We ran DFT (r2SCAN) on orthorhombic K<sub>2</sub>RuO<sub>5</sub>H<sub>2</sub> in P2<sub>1</sub>2<sub>1</sub>2<sub>1</sub> and found that its total magnetic moment is 0.00 μB per formula unit.

We ran DFT (r2SCAN) on tetragonal ZnLa<sub>2</sub>RaTe<sub>5</sub> in I4/mcm and found that its total magnetic moment is 0.00 μB per formula unit.

When orthorhombic Ti<sub>3</sub>CBi in Cmcm is calculated with r²SCAN+rVV10, the total magnetic moment is 0.00 μB per formula unit.

When hexagonal HgNaAs in P6<sub>3</sub>/mmc is calculated with r²SCAN+rVV10, the total magnetic moment is 0.00 μB per formula unit.

When orthorhombic OsTaB in Pnma is calculated with DFT (r2SCAN), the total magnetic moment is 0.00 μB per formula unit.

We ran vdW-DF2 on tetragonal Pd<sub>2</sub>EuSi<sub>2</sub> in I4/mmm (remark: in its own antiferromagnetic order) and found that its total magnetic moment is 0.00 μB per formula unit.

We ran hybrid DFT (HSE06) on MgCr2O4 in Cmcm (remark: in its own antiferromagnetic order) and found that its total magnetic moment is 0.00 μB per formula unit.

When NiAgRh2 in I4/mmm is calculated with DFT (PBE) (remark: another spin order may be lower), the total magnetic moment is 1.56 μB per formula unit.

We ran r²SCAN+D4 on monoclinic OH<sub>2</sub>Cl in Cm and found that its total magnetic moment is 0.00 μB per formula unit.

We ran hybrid DFT (HSE06) on monoclinic Mn<sub>3</sub>MgSeTe<sub>3</sub> in C2 and found that its total magnetic moment is 0.00 μB per formula unit.

When monoclinic zinc molybdate in P2/c is calculated with DFT (r2SCAN), the total magnetic moment is 0.00 μB per formula unit.

We ran r²SCAN+U on MoSi2O6 in C2/c and found that its total magnetic moment is 2.00 μB per formula unit.

We ran DFT (r2SCAN) on CsLuHg4 in P6/mmm and found that its total magnetic moment is 0.00 μB per formula unit.

We ran DFT (r2SCAN) on half-Heusler MgCuBi in F-43m and found that its total magnetic moment is 0.00 μB per formula unit.

We ran DFT (r2SCAN) on monoclinic V<sub>5</sub>TaC<sub>4</sub> in C2/m and found that its total magnetic moment is 0.00 μB per formula unit.

We ran r²SCAN+rVV10 on tetragonal TeBr<sub>2</sub>Cl<sub>2</sub> in I-42m and found that its total magnetic moment is 0.00 μB per formula unit.